[r²SCAN] tetragonal La5Mg4Ga4 [No. 87]: mean Bader charge (La) = 1.04 e, mean Bader charge (Mg) = 1.17 e, mean Bader charge (Ga) = -2.47 e
[r²SCAN] Ni2PdIn [P4/mmm]: lowest optical phonon at the zone centre (negative if imaginary) = 118.4 cm⁻¹
[r²SCAN+rVV10] tetragonal Cu2TaS4 [No. 111]: interband ε2 (0.5 eV) = 8.2, interband ε2 (0.75 eV) = 4.6, interband ε2 (1 eV) = 1.7, interband ε2 (1.25 eV) = 1.2, interband ε2 (1.5 eV) = 2.0, interband ε2 (2 eV) = 1.8
[HSE06+SOC] monoclinic YInS3 [No. 11], mobile holes (h⁺): Seebeck coefficient at 900 K (doping 1e+18 per cm³) = 755 μV/K, Seebeck coefficient at 900 K (doping 1e+19 per cm³) = 557 μV/K, Seebeck coefficient at 900 K (doping 1e+20 per cm³) = 361 μV/K, Seebeck coefficient at 900 K (doping 1e+21 per cm³) = 179 μV/K
[r²SCAN+U+rVV10] monoclinic TlCuScCl6 [No. 5]: field gradient Vzz (Tl) = -4.00 ×10²¹ V/m², field gradient's asymmetry (Tl) = 0.11, field gradient Vzz (Cu) = -15.3 ×10²¹ V/m², field gradient's asymmetry (Cu) = 0.01, quadrupole coupling size (Cu) = 81.2 MHz, highest NQR line (Cu) = 40.6 MHz
[GGA-PBEsol] hexagonal MoAlB4 [No. 191]: lowest optical phonon at the zone centre (negative if imaginary) = 143.2 cm⁻¹, resistivity from phonons at 300 K (in the basal plane) = 25.52 μΩ cm, resistivity from phonons at 300 K (along c) = 20.73 μΩ cm, electron-phonon coupling constant λ = 0.894, electrons' mean free path at 300 K = 4.486 nm
[r²SCAN] BaCa2F7 [C2/m]: bulk modulus = 66 GPa
[r²SCAN] rhombohedral BaCu3Ga5 [No. 166]: density = 6.90 g/cm³, energy above competing phases = 153 meV/atom, cohesive energy = 3.28 eV/atom, states at Fermi level = 0.34 per eV per atom